First-principles data

With r2SCAN, we obtain for SrLaZn4 (space group P6/mmm) a 5d orbital population per La atom (occupied states) of 3.3, an occupied La 5d band center relative to the Fermi level of -1.73 eV, a 4f orbital population per La atom (occupied states) of 0.2, an occupied La 4f band center relative to the Fermi level of -1.04 eV, a 3d orbital population per Zn atom (occupied states) of 10 and an occupied Zn 3d band center relative to the Fermi level of -7.16 eV. Calculations on Ti6Co2Ir (space group Immm) with r2SCAN yield an ε″ (interband, 0.5 eV) of 75, an ε″ (interband, 0.75 eV) of 51, an ε″ (interband, 1 eV) of 40, an ε″ (interband, 1.25 eV) of 36, an ε″ (interband, 1.5 eV) of 34 and an ε″ (interband, 2 eV) of 30. Calculations on Rh2Al3 (space group P-3m1) with MACE-MPA-0 (machine-learned potential) yield a wavenumber of the lowest-lying optical phonon at the Brillouin zone centre (negative if imaginary) of 160.8 cm^-1. With r²SCAN + spin-orbit coupling, we obtain for AgGaO2 (space group Pna2_1) (remark: The undoped crystal's own electrons and holes change the coefficient by 10 μV/K or more up to 10¹⁹ per cm³ at 600 K and up to 10²⁰ at 900 K, and the second set's often at heavier doping and lower temperature too. Those values, of which some even have their sign reversed, hang on the gap, and on giving electrons and holes the same relaxation time. r2SCAN usually makes a gap too narrow. HSE06 gives these bands a gap of 1.78 eV; The holes are so heavy that they may hop rather than move in bands, which the calculation assumes) an undoped electrical conductivity over relaxation time at 600 K of 0.038 ×10¹⁸ per Ω m s and an undoped electrical conductivity over relaxation time at 900 K of 0.49 ×10¹⁸ per Ω m s. With r²SCAN+U, we obtain for KMnInF6 (space group P-31c) a m_e* (∥ ab) of 0.60 m₀ and an electron effective mass along the c axis of 0.75 m₀. With r2SCAN, we obtain for Cd2Pb3S3Se2 (space group R-3m) a median of the energy distribution of optical transitions of 3.573 eV. Calculations on Ti3GeN (space group Cmcm) with r2SCAN yield a T_c using a Morel–Anderson pseudopotential μ* of 0.10 of 0.29 K and a T_c using a Morel–Anderson pseudopotential μ* of 0.16 of 0.00 K. Calculations on Pb2ZnPuO8 (space group C2/m) with r2SCAN yield a net magnetic moment μ of 0.00 Bohr magnetons per atom. With r²SCAN+rVV10, we obtain for Sr8CaP6 (space group R-3) a valence-band hole effective mass within the ab plane of 1.6 m₀ and a hole eff. mass (c direction) of 0.22 m₀. Calculations on Sc6SeS5 (space group P-3m1) with r²SCAN with the coupling to phonons yield an electronic specific heat coefficient γ calculated with r2SCAN of 20.74 mJ/(mol K²). Calculations on half-Heusler MgCuSn(110) (outermost layer MgCuSn, subsurface MgCuSn) with r2SCAN yield a surface energy σ of 1.00 J/m². With r2SCAN, we obtain for TiV5Mo4 (space group P4/mmm) a crystallographic density D_x of 7.85 g/cm3. Calculations on Mo2IrPd (space group Pmm2) with r2SCAN yield a total DOS at the Fermi energy calculated with SOC of 0.64 per eV per atom. Calculations on CuSbSe (space group Pnma) with PET-OMAD-S (machine-learned potential) yield a wavenumber of the lowest-lying optical phonon at the Brillouin zone centre (negative if imaginary) of 25.51 cm^-1. Calculations on Nd2BC (space group C2/m) with r²SCAN+rVV10 (remark: 4f levels left out) yield an exfoliation energy per unit area of 82.5 meV Å⁻², an E_exf of 271 meV per atom, a monolayer density of states at the Fermi level of 0.54 per eV per atom, a monolayer WF of 3.22 eV and a layer net moment without 4f moments of 0.84 μB per formula unit. With HSE06 + spin-orbit coupling, we obtain for the In0.3125Ga0.6875As0.5Sb0.5/MgS0.4375Se0.1875Te0.375 heterojunction, (110) orientation, at the in-plane lattice constant of InP a hole barrier from the first layer into the second layer of 1.611 eV, a calculated E_g(first layer) of 0.533 eV and a calculated E_g(second layer) of 2.874 eV. Calculations on half-Heusler MgPtSb (space group F-43m) with PET-OMat-S (machine-learned potential) yield a wavenumber of the lowest-lying optical phonon at the Brillouin zone centre (negative if imaginary) of 122.9 cm^-1. Calculations on the Cr_Si defect in orthorhombic SiS2 (space group Ibam) (under the most favorable growth conditions for the defect) with r²SCAN+rVV10 with HSE06 band edges yield a formation energy with the Fermi level at midgap of 1.55 eV. Calculations on BeZnSi2As4 (space group I-4) with Boltzmann equation in r²SCAN yield an off-diagonal fraction κ_OD/κ_L at 300 K (BTE, r2SCAN) of 0.15 %, a κ_L anisotropy (max/min) at 300 K from the r²SCAN phonon BTE of 1.11, a lowest principal lattice thermal conductivity at 300 K from the phonon Boltzmann equation with r2SCAN force constants of 36.45 W/(m·K), a ⟨Γ/ω⟩ (phonon BTE, r2SCAN, 300 K) of 0.41 %, a BTE-calculated mean phonon thermal conductivity κ_ph at 300 K using the r²SCAN functional of 39.22 W/(m·K) and an average lattice thermal conductivity at 300 K for a grain size of 20 nm (r2SCAN) of 4.42 W/(m·K). Calculations on MnFe3S4 (space group P-42m) (at the lattice parameters of MnFe3Se4) with PBEsol+DMFT yield a largest lasting magnetic moment of any d shell in the paramagnetic regime of 1.920 μ_B, a largest instantaneous d-electron local moment of 2.472 μ_B and a quasiparticle mass enhancement of 3.243. Calculations on MgTaCoIr (space group F-43m) with r2SCAN (remark: metallic, and in good metals electrons carry most of the heat) yield a B/G of 2.00, a speed of sound (longitudinal) of 5.06 km s⁻¹, a shear sound velocity of 2.77 km s⁻¹, a Debye velocity of 3.09 km s⁻¹, a characteristic Debye temperature Θ of 375 K and a κ_L,min of 0.98 W/(m·K). With r2SCAN, we obtain for BaLaCo4As4 (space group P4/mmm) a 5p orbital population per Ba atom (occupied states) of 6.0, an occupied Ba 5p band center relative to the Fermi level of -13.91 eV, a 5d orbital population per La atom (occupied states) of 2.3, a 4f orbital population per La atom (occupied states) of 0.2, an occupied La 4f band center relative to the Fermi level of -1.99 eV and a 3d orbital population per Co atom (occupied states) of 8.0. With r2SCAN, we obtain for V2C (space group P-3m1) a stiffness matrix element C11 of 467 GPa, a stiffness matrix element C12 of 147 GPa, a stiffness matrix element C13 of 108 GPa, a stiffness matrix element C33 of 471 GPa, a stiffness matrix element C44 of 57.6 GPa and a stiffness matrix element C14 of -42.0 GPa. Calculations on n-type conduction in Pt2Sc2O7 (space group Fd-3m) with HSE06 + spin-orbit coupling yield a 300 K Seebeck coefficient when doped to 1e+18 carriers per cubic centimeter of -554 μV/K, a 300 K Seebeck coefficient when doped to 1e+19 carriers per cubic centimeter of -357 μV/K, a 300 K Seebeck coefficient when doped to 1e+20 carriers per cubic centimeter of -171 μV/K and a 300 K Seebeck coefficient when doped to 1e+21 carriers per cubic centimeter of -46 μV/K.